rVV10 gives osmium tetraoxide (C2/c) a calculated bandgap energy of 3.10 eV.
GFN1-xTB (tight binding) gives ordered Sn$_{0.25}$Ge$_{0.75}$ (R3m) an average volume per atom of 26.2 Å3/atom.
HSE06 gives a 2D form of calcium diiodide a calculated max. energy gap near E$_{F}$ of 5.084 eV and a calculated HOMO-LUMO gap of 5.084 eV.
r2SCAN predicts that Nb14WAl (P4/mmm) has an absorption cross section per particle volume (C$_{abs}$/V) for a small sphere immersed in water, 400 to 700 nm of 13 μm²/μm³ and an absorption cross section per particle volume (C$_{abs}$/V) for a small sphere immersed in water, 700 to 1350 nm of 3.2 μm²/μm³.